DFT results

B2 Co1 Fe1 (Pmc21, no. 26) by SCAN (remark: other calculations of this phase find no net moment) → net magnetic moment 1.08 μB/formula unit
Al2 Ge1 (P21/m, no. 11) by r2SCAN meta-GGA → net magnetic moment 0.00 μB/formula unit
In1 S4 Sc2 Tl1 (R-3m, no. 166) by r2SCAN+rVV10 → net magnetic moment 0.00 μB/formula unit
Li2 S3 Si1 (Cmc21, no. 36) by r2SCAN+rVV10 → net magnetic moment 0.00 μB/formula unit
Al2 Ga2 In1 Sb5 (C2, no. 5) by r2SCAN+rVV10 → net magnetic moment 0.00 μB/formula unit
Ba1 Sr5 (P-62m, no. 189) by r2SCAN meta-GGA → net magnetic moment 0.1 μB/formula unit
Nd2 O4 Pd1 (I4/mmm, no. 139) by HSE06 hybrid DFT (remark: other calculations of this phase find no net moment) → net magnetic moment 6.05 μB/formula unit
Co1 Ru2 Y2 (Cmce, no. 64) by r2SCAN meta-GGA → net magnetic moment 0.00 μB/formula unit
Co1 Cu1 Pt1 (I4mm, no. 107) by N12 (remark: another spin order may be lower) → net magnetic moment 1.93 μB/formula unit
Bi1 Pt1 Ra1 (P-6m2, no. 187) by r2SCAN+rVV10 → net magnetic moment 0.00 μB/formula unit
Au2TiIn (Fm-3m) by DFT (PBEsol) → net magnetic moment 0.00 μB/formula unit
Mn1 O6 Po1 Ra2 (Fm-3m, no. 225) by r2SCAN+U → net magnetic moment 0.00 μB/formula unit
Co4 Ga1 Mn2 Tl1 (R-3m, no. 166) by WC (remark: another spin order may be lower) → net magnetic moment 8.69 μB/formula unit
As14 Ba3 (P21/c, no. 14) by r2SCAN meta-GGA → net magnetic moment 0.00 μB/formula unit
RbGaF4 (Pmmn) by r2SCAN meta-GGA → net magnetic moment 0.00 μB/formula unit
LaPtBr (P4/nmm) by r2SCAN+rVV10 → net magnetic moment 0.00 μB/formula unit
Bi1 I1 S1 (P4/nmm, no. 129) by r2SCAN+rVV10 → net magnetic moment 0.00 μB/formula unit
Hf3 Mn2 Mo1 N3 (P4/nmm, no. 129) by r2SCAN meta-GGA (remark: the magnetic order is undecided) → net magnetic moment 0.92 μB/formula unit
Cu1 Fe1 O2 (I-4m2, no. 119) by r2SCAN+U → net magnetic moment 0.00 μB/formula unit
Cl3 Li1 V1 (P-31m, no. 162) by r2SCAN+U+rVV10 → net magnetic moment 0.00 μB/formula unit
Cl8 Np2 Rb1 (P-1, no. 2) by r2SCAN+rVV10 → net magnetic moment 7.00 μB/formula unit
B1 Cr2 Pt6 (Fm-3m, no. 225) by DFT (PBEsol) → net magnetic moment 7.13 μB/formula unit
CoPd (R-3m) by DFT (PBE) → net magnetic moment 2.18 μB/formula unit
rutile-type MnF2 by PW91 (remark: not the ground state) → net magnetic moment 5.00 μB/formula unit
Co1 Fe1 Pt2 (I-4m2, no. 119) by PBEsol+SOC (remark: not the ground state) → net magnetic moment 1.44 μB/formula unit
B4 Co1 Gd1 (Pbam, no. 55) by r2SCAN meta-GGA (remark: the magnetic order is undecided) → net magnetic moment 1.0 μB/formula unit
LiHfIrSn (F-43m) by r2SCAN meta-GGA → net magnetic moment 0.00 μB/formula unit
Cr1 Ir6 Ti1 (P4/mmm, no. 123) by revTPSS (remark: another spin order may be lower) → net magnetic moment 0.93 μB/formula unit
Cs2O2 (Immm) by r2SCAN+rVV10 → net magnetic moment 0.00 μB/formula unit
quaternary Heusler MnFeCoGa by WC (remark: other calculations of this phase find no net moment) → net magnetic moment 3.05 μB/formula unit
Al2 Ni1 Ti1 (Fm-3m, no. 225) by DFT (PBEsol) → net magnetic moment 0.00 μB/formula unit
Nb5 Sn2 Ta1 (P42/mcm, no. 132) by r2SCAN meta-GGA → net magnetic moment 0.00 μB/formula unit